Simulation summary

[DFT (PBEsol)] YScAu₂Ge₂ in P3m1, trigonal: softest optical mode frequency at q = 0 (negative if unstable) = 70.54 cm^-1
[r2SCAN+U] MnTi(PO₄)₂ in P2₁/m, monoclinic (remark: without LO-TO splitting): highest phonon wavenumber at q = 0 (without LO–TO splitting) = 1262 cm^-1
[HSE06 hybrid DFT] CaMnZnH₆ in P6₃/mmc, hexagonal: maximum absolute local magnetic moment on Mn (atomic-sphere integration) = 0.74 μ_B
[r2SCAN+rVV10 shifted to the HSE06 gap] Sr₂OI₂ in Ibam, orthorhombic: direct optical absorption onset E_onset at 1 μm⁻¹ = 4.69 eV, calculated offset of the absorption onset above the band gap = 0.35 eV, direct optical absorption onset E_onset at 10 μm⁻¹ = 5.46 eV, direct absorption coefficient at 589 nm = 0.00 per μm, ideal PCE at 0.5 μm absorber thickness (direct transitions only) = 0.0 %
[r2SCAN meta-GGA] La₃Fe₄Ga₄ in I4̄3m, cubic: mean Bader effective charge QB of La = 1.33 e, mean Bader effective charge QB of Fe = -0.16 e, mean Bader effective charge QB of Ga = -0.84 e
[r2SCAN meta-GGA] Y₂Pd₃ZnSn₄ in P4̄m2, tetragonal: L* value = 76, a* (CIELAB colour) = 1, b* coordinate in CIELAB colour space = 3, CIE 1976 a,b chroma = 3
[r2SCAN meta-GGA] Rh2O3(III)-type indium sesquioxide: elastic constant C44 = 77.3 GPa, elastic constant C55 = 80.1 GPa, elastic constant C66 = 61.9 GPa
[HSE06 hybrid DFT] C₁₀H₉ClO₂ in P1̄, triclinic: calculated VBM–CBM gap = 3.50 eV
[r2SCAN+rVV10] SnVF₂ in C2/m, monoclinic, 119Sn Mössbauer spectrum: isomer shift at Sn nuclei (CaSnO₃ or SnO₂ standard) = 2.92 mm/s, Sn quadrupole splitting = -0.55 mm/s, zz component of the Sn electric-field-gradient tensor in its principal axis system = 6.56 ×10²¹ V/m², η of the EFG at Sn = 0.25
[r2SCAN meta-GGA] Y2B3C2 in Cmmm (remark: metallic, and in good metals electrons carry most of the heat): Wiedemann–Franz electronic thermal conductivity at 300 K = 34 W/m·K, bulk/shear modulus ratio = 2.50, longitudinal wave velocity = 7.20 km s⁻¹, sound velocity vT (shear mode) = 3.68 km s⁻¹, Debye velocity = 4.12 km s⁻¹, Debye temperature θD = 534 K, glass limit of κ_lat = 1.5 W/m·K
[r2SCAN meta-GGA] SrZnF4 in C2/c, (111) surface: surface energy = 0.33 J/m^2
[r2SCAN meta-GGA] ordered PdGe₀.₅Si₀.₅ in Pmn2₁, orthorhombic: cell volume per atom = 15.4 Å^3/atom
[r2SCAN+U+rVV10] CdCl2-type nickel dichloride, T = 300 K: frequency ω at which the normalized cumulative κL of 100 nm grains reaches 50% = 102 cm^-1, frequency ω at which the normalized cumulative κL of 100 nm grains reaches 90% = 186 cm^-1
[r2SCAN meta-GGA] Ru₄CuGa₅ in P4/mmm, tetragonal: mean interband ε″ (800–2500 nm) = 23
[r2SCAN + spin-orbit coupling] V₄FeRh₄ in I4/mmm, tetragonal: orbital magnetic moment of vanadium with spins along c = -0.006 μ_B, orbital magnetic moment of rhodium with spins along c = 0.011 μ_B, orbital magnetic moment of vanadium with spins along the a axis = -0.012 μ_B, orbital magnetic moment of rhodium with spins along the a axis = 0.010 μ_B
[r2SCAN+rVV10] Cu₂ZnSiTe₃S in Cm, monoclinic: bulk modulus B = 66 GPa
[DFT (PBEsol)] Z-phase NbCrN, [100], [001] shear strain component = +1.5% (remark: without LO-TO splitting): highest phonon wavenumber at q = 0 (without LO–TO splitting) = 583 cm^-1
[r2SCAN shifted to the HSE06 gap] AgSO₄·H₂O in P1̄, triclinic: n∞ = 1.93, ion-clamped dielectric constant = 3.73, index of refraction n for 589 nm light = 2.37, birefringence in the long-wavelength limit = 0.294, birefringence (λ = 589 nm) = 0.938, direct optical absorption onset E_onset at 1 μm⁻¹ = 2.21 eV
[r2SCAN+rVV10] amorphous Hf₂₁.₅Al₉.₂Si₉.₂O₃₀.₁N₃₀.₁ (remark: a learned potential made the glass): ion-clamped dielectric constant = 4.78, zero-frequency dielectric constant = 16.8
[r2SCAN meta-GGA] Fe₃Ir in Fm3̄m, cubic: ρ_calc = 11.74 g/cm^3, signed distance to the hull of all other phases (positive above) = 7 meV/atom, crystal binding energy relative to isolated atoms = 5.44 eV per atom, Fermi-level density of states = 0.28 per eV per atom
[r2SCAN meta-GGA] Hf3ZrN4 in R-3m: modulus of elasticity in shear = 164 GPa, Young's modulus (Y) = 412 GPa
[r2SCAN meta-GGA] BaNiRuP₂ in I4̄m2, tetragonal: elastic constant C11 = 164 GPa, elastic constant C12 = 36.4 GPa, elastic constant C13 = 62.0 GPa, elastic constant C33 = 127 GPa, elastic constant C44 = 41.2 GPa, elastic constant C66 = 47.8 GPa
[r2SCAN+U+rVV10] NaCa₂MnCl₈ in P2/m, monoclinic: effective mass of holes in the c direction = 9.2 m_e, mh* along a = 23 m_e
[r2SCAN meta-GGA] K₄Al₂Nb₁₁O₂₀F in I4/mmm, tetragonal: E_hull = 0.0 meV/atom, crystal binding energy relative to isolated atoms = 6.34 eV per atom, ρ_calc = 5.32 g/cm^3